Formula & Case & Theory & Binding energy E$_b$ for Fermi energy at mid-gap (> 0 is attractive) [eV] & Binding energy E$_b$ for Fermi energy at the conduction band edge (> 0 is attractive) [eV] & Binding energy E$_b$ for neutral defects (> 0 is attractive) [eV] \\
\hline
monoclinic HfO$_2$ & complex of a La dopant on a Hf site and a Cu interstitial defect ($\mathrm{La_{Hf}}$–$\mathrm{Cu_{i}}$) & DFT-HSE06 & 0.42 & 0.12 & 4.67 \\